Computed values

formula; space group; theory; result; observed
Ba4BiAsO; I4mm; PBEsol, harmonic; "ω_max (PBEsol phonons) 349 cm^-1; GGA-PBEsol frequency of the leading phonon instability (negative, 0 if absent) 0 cm^-1; PBEsol frequency of the lowest zone-center optical mode (imaginary shown as negative) 38 cm^-1; PBEsol harmonic phonon heat capacity CV at 298 K 169.4 J/(mol K); phonon band centre of the Ba sublattice (DFT-PBEsol) 75 cm^-1; 1D u_rms (Ba, 298 K, PBEsol) 0.146 Å"; -
hexagonal TbB₂ (terbium diboride); P6/mmm, No. 191; PBEsol, harmonic; "ω_max (PBEsol phonons) 668 cm^-1; GGA-PBEsol frequency of the leading phonon instability (negative, 0 if absent) 0 cm^-1; lowest Γ-point optical phonon frequency (PBEsol, negative if imaginary) 337 cm^-1; PBEsol harmonic phonon heat capacity CV at 298 K 54.9 J/(mol K)"; -
B1 thorium monoantimonide (ThSb); -; PBEsol, harmonic; "ω_max (PBEsol phonons) 162 cm^-1; GGA-PBEsol frequency of the leading phonon instability (negative, 0 if absent) 0 cm^-1; lowest Γ-point optical phonon frequency (PBEsol, negative if imaginary) 162 cm^-1; PBEsol harmonic phonon heat capacity CV at 298 K 48.6 J/(mol K); phonon band centre of the Sb sublattice (DFT-PBEsol) 127 cm^-1; 1D u_rms (Sb, 298 K, PBEsol) 0.093 Å"; -
hexagonal HoTaB₄; P6/mmm, No. 191; PBEsol, harmonic; "ω_max (PBEsol phonons) 810 cm^-1; GGA-PBEsol frequency of the leading phonon instability (negative, 0 if absent) 0 cm^-1; lowest Γ-point optical phonon frequency (PBEsol, negative if imaginary) 146 cm^-1; PBEsol harmonic phonon heat capacity CV at 298 K 97.8 J/(mol K)"; -
elpasolite caesium lithium yttrium chloride (Cs2LiYCl6); Fm-3m, No. 225; PBEsol, harmonic; "ω_max (PBEsol phonons) 300 cm^-1; GGA-PBEsol frequency of the leading phonon instability (negative, 0 if absent) 0 cm^-1; lowest Γ-point optical phonon frequency (PBEsol, negative if imaginary) 43 cm^-1; PBEsol harmonic phonon heat capacity CV at 298 K 239 J/(mol K); PBEsol frequency of the octahedral tilting mode (imaginary modes shown as negative) 43 cm^-1"; -
rhombohedral GaF₃ (gallium(III) fluoride); R-3c, No. 167; PBEsol, harmonic; "ω_max (PBEsol phonons) 642 cm^-1; GGA-PBEsol frequency of the leading phonon instability (negative, 0 if absent) 0 cm^-1; lowest Γ-point optical phonon frequency (PBEsol, negative if imaginary) 132 cm^-1; PBEsol harmonic phonon heat capacity CV at 298 K 82.0 J/(mol K)"; heat capacity = 88.8 J/(mol K)